crystal  space group  theory  result
RuIrGaGe  No. 216  r2SCAN meta-GGA  electron occupation of the 4p subshell per gallium atom 2.1; DOS-weighted average of E − EF over occupied Ga 4p states -5.48 eV; electron occupation of the 4s subshell per germanium atom 1.3; DOS-weighted average of E − EF over occupied Ge 4s states -10.33 eV; electron occupation of the 4p subshell per germanium atom 2.5; DOS-weighted average of E − EF over occupied Ge 4p states -5.71 eV
ordered Mg0.5Cd0.25Zn0.25O  No. 160  DD-r²SCANH  calculated energy band gap 3.9 eV